Simulation summary

crystal, space group, system, method, remark, result
YPt₃Al₅, Pnma, -, r²SCAN, -, volume 17.0 Å³ per atom
Y₄BCl₅, C2/m, -, r2SCAN+rVV10, -, free-carrier plasma frequency 2.34 eV; Fermi-surface rms average of v_F 3.81 ×10⁵ m/s; bulk resistivity × electron mean free path 36.6 ×10⁻¹⁶ Ω m²; smallest intraband plasma frequency 0.97 eV; max. plasma freq. 3.70 eV; product of bulk resistivity and mean free path (ρ_0λ) along the optimal axis 15.1 ×10⁻¹⁶ Ω m²
CsK₂Al₃Bi₃H₃, R3, -, WC, -, volume 27.1 Å³ per atom
PrCoSi, P4/nmm, -, r²SCAN, -, bare conduction-electron plasma energy E_p 2.28 eV; lowest bulk plasmon energy 15.16 eV; total solar absorptance of an opaque surface 49 %; VLT (10 nm film) 29 %; mean imaginary part of the interband dielectric function from 800 to 2500 nm 29
MgSbO₂Br, P2₁/m, -, r2SCAN+rVV10, -, principal EFG component V_zz at the Mg site 1.96 ×10²¹ V/m²; electric field gradient asymmetry η at the magnesium nucleus 0.14; absolute value of the nuclear quadrupole coupling constant of magnesium 9.44 MHz; frequency of the uppermost Mg NQR line 2.82 MHz; principal EFG component V_zz at the Sb site -29.0 ×10²¹ V/m²; electric field gradient asymmetry η at the antimony nucleus 0.21
Hf₃C₂As, P6₃/mmc, -, r²SCAN, -, volume 14.7 Å³ per atom
TiWRuAl₃, Amm2, -, PBEsol, -, lowest zone-centre optic mode frequency (negative when imaginary) 111.7 cm^-1
α-CuAlCl₄, -, -, r²SCAN, -, mass per unit volume 2.61 g/cc; signed distance to the hull of all other phases (positive above) -9 meV per atom; E_coh per atom 3.51 eV/atom
V₁₂Al₃Sn, Pmmm, -, r²SCAN, -, principal EFG component V_zz at the Sn site 2.21 ×10²¹ V/m²; electric field gradient asymmetry η at the tin nucleus 0.37
Pd₄Au₃Bi₂, C2/m, -, r²SCAN, -, free-carrier plasma frequency 5.28 eV; Fermi-surface rms average of v_F 6.83 ×10⁵ m/s; bulk resistivity × electron mean free path 13.4 ×10⁻¹⁶ Ω m²; smallest intraband plasma frequency 4.07 eV; max. plasma freq. 5.79 eV; product of bulk resistivity and mean free path (ρ_0λ) along the optimal axis 11.3 ×10⁻¹⁶ Ω m²
TlBr₂F, C2/m, -, r2SCAN+rVV10, elastically unstable, mass per unit volume 5.43 g/cc
SrAuZnSi2, I-4m2, "(100) surface, 8.5 Å film", r2SCAN+SOC, -, mean density of states in a window of roughly ±0.2 eV centred on E_F 0.337 states/eV per atom
ZnIn₂Te₂Se₂, P1, at 300 kelvin, r2SCAN+rVV10, -, frequency at 50% cumulative lattice thermal conductivity 30 cm^-1; frequency at 90% cumulative lattice thermal conductivity 56 cm^-1
NaV₃Cl₈, R3̄m, -, r2SCAN+U+rVV10, -, V–Cl nearest-neighbor distance 2.44 angstrom; Na–Cl nearest-neighbor distance 2.64 angstrom
Fr2IF, P4/nmm, -, r2SCAN+rVV10, -, volume 43.1 Å³ per atom
C₁₄H₁₄F₃NO₃, P1̄, -, r2SCAN+rVV10, -, distance to the convex hull 262 meV per atom; E_coh per atom 4.88 eV/atom; mass per unit volume 1.59 g/cc